First-principles data

LaNiRhSnP in P4/nmm was studied in r2SCAN, where its Vzz(P) equals -2.04 ×10²¹ V/m² and its ηQ(P) equals 0.00.
SnGeOF2 in C2/m, #12 was studied in r²SCAN+rVV10, where its Vzz(Sn) equals -32.3 ×10²¹ V/m², its ηQ(Sn) equals 0.38, its Vzz(Ge) equals -22.2 ×10²¹ V/m², its ηQ(Ge) equals 0.37, its magnitude of CQ(Ge) equals 105 MHz and its position of the highest-frequency peak in the germanium NQR spectrum equals 17.3 MHz.
Within r²SCAN+rVV10, Sr2CaSe3 in P-3m1, #164 (temperature: 300 K) is found to have a lattice thermal conductivity of 9.0 W/m·K, a lattice thermal conductivity without isotope scattering of 9.5 W/m·K, a lattice contribution to the thermal conductivity with 100 nm grains of 6.2 W/m·K, a phonon thermal diffusivity Dph of 6.4 mm²/s, a constant-volume volumetric heat capacity ρc_v of 1.39 MJ/(m³ K) and a heat-capacity-weighted phonon–phonon linewidth in per cent of frequency of 0.76.
Within r2SCAN, Sr2YZn4Si4 in Immm, #71 is found to have a formation energy per atom of -0.48 eV atom⁻¹.
Ca2IrC in P4/mmm, #123 was studied in r2SCAN, where its bare plasma frequency ωpl equals 4.17 eV, its √⟨v_F²⟩ equals 6.12 ×10⁵ m/s, its bulk resistivity × electron mean free path equals 18.1 ×10⁻¹⁶ Ω m², its lowest plasma frequency ωp equals 2.08 eV, its maximum plasma frequency equals 6.59 eV and its resistivity–mean free path product along the best axis equals 7.67 ×10⁻¹⁶ Ω m².
Ru11Si5 in Pm-3m (on the lattice of Fe11Si5) was studied in PBEsol, where its bulk elastic modulus equals 705 GPa.
A (102)-oriented surface of stannite-type Ag2ZnSnS4 was studied in r²SCAN+rVV10, where its surface semilocal ionization energy equals 5.88 eV and its surface EA (semi-local DFT) equals 5.13 eV.
Within HSE06, Fr3(B12H12)Br in R-3m, #166 is found to have a computed smallest direct band-gap energy Eg,dir of 5.66 eV, a computed Eg^SOC of 5.51 eV and a computed lowest direct bandgap including spin-orbit interaction of 5.51 eV.
TiCuSi in Pnma, #62 was studied in r2SCAN, where its computed bandgap energy equals 0.00 eV.
Within r²SCAN+DMFT at 600 K with a fixed double counting, TaNb2 in I4/mmm, #139 is found to have a relative DMFT spectral weight of the magnetic ions at the poorer gap edge (taken as 0 for no gap or a gap set by a wide band) of 0.00 %.
Within HSE06, Ni on Zn's site in Zn4SeS3 in R3m (site 3a at 0 0 0) is found to have an E(0/1-) - E_VBM of 2.01 eV and an E_CBM - E(0/1-) of 0.71 eV.
Sr2NiRh4As3 in P-4m2 was studied in r²SCAN + SOC, where its local orbital moment on Ni for spin quantisation along the c axis equals 0.054 μ_B and its orbital magnetic moment of nickel with spins along the a axis equals 0.076 μ_B.
Within r2SCAN, pentlandite Co9S8 is found to have a Co–S nearest-neighbor distance of 2.08 Å.
HoAl2 in Fd-3m was studied in r2SCAN, where its bare plasma frequency ωpl equals 3.75 eV, its √⟨v_F²⟩ equals 3.99 ×10⁵ m/s and its bulk resistivity × electron mean free path equals 16.4 ×10⁻¹⁶ Ω m².
Within r²SCAN+rVV10, C4H16B5NO11 in P1, #1 is found to have an electron effective mass for density of states calculations of 0.72 m_0, a 300 K effective density of conduction-band states NC of 1.5e+19 cm^-3, an energy separation between the two lowest conduction bands of 1.14 eV, an effective hole mass of 15 m_0, a valence-band density-of-states effective mass of 12 m_0 and an effective density of states for holes at T = 300 K of 1e+21 cm^-3.
Ba2WN3 in P-1, #2 was studied in r2SCAN, where its single-crystal elastic constant C24 equals -2.9 GPa, its single-crystal elastic constant C25 equals 1.8 GPa, its single-crystal elastic constant C26 equals 6.1 GPa, its single-crystal elastic constant C34 equals 12.1 GPa, its single-crystal elastic constant C35 equals -2.8 GPa and its single-crystal elastic constant C36 equals 1.6 GPa.
Within vdW-DF2, TiWO5 in Pmc21, #26 is found to have a computed direct gap Eg,dir of 0.707 eV.
AgPd(BF4)F2 in P1, #1 was studied in r2SCAN, where its frequency of the most intense Raman mode equals 563 cm⁻¹, its area percentage of the strongest Raman peak equals 27, its absolute Raman scattering efficiency of the strongest line equals 1700 ×10⁻⁹ per cm per sr, its sum of the scattering efficiencies of all Raman lines equals 6400 ×10⁻⁹ per cm per sr and its mean optical dielectric constant equals 2.93.
Within PBEsol, Ta2NbAl5 in I4/mmm, #139 is found to have a lowest optical phonon frequency at Γ (imaginary shown as negative) of 115.7 cm⁻¹.
Ni at the Mo position (NiMo) in MoSeS in P-3m1, #164 was studied in r²SCAN+rVV10 with HSE06 band edges (remark: further charges may be stable), where its zero-phonon transition energy for electron capture by the q = 0 defect equals 0.77 eV, its lattice relaxation energy for electron capture by the 0 charge state equals 0.07 eV, its PL peak position for radiative electron capture by the 0 charge state equals 0.70 eV and its free-to-bound emission linewidth at 300 K (electron capture in charge state 0) equals 0.14 eV.
Within evGW0@r²SCAN, AlB4N5 in I-4m2 (+2% uniaxial strain along [110]) is found to have a computed direct gap Eg,dir of 5.223 eV.
Ba4BiS2 in Cmcm, #63 was studied in r²SCAN+rVV10, where its net spin moment with SOC equals 0.98 μB per formula unit.
BiBO3 in R-3c, #167 was studied in r2SCAN, where its E above hull equals 17 meV atom⁻¹, its cohesive energy equals 5.37 eV atom⁻¹, its ρ_calc equals 6.82 g/cc and its SOC-corrected formation energy equals -1.859 eV atom⁻¹.
Within r²SCAN+rVV10, Hg4TeSe2S in I-42m, #121 is found to have a ν of 0.38 and a ρ_calc of 7.90 g/cc.